[r2SCAN meta-GGA] Rb3AgF4 in Pmn21: volume of the conventional unit cell = 329.3 Å³, number of formula units Z = 2, volume per atom = 20.58 Å³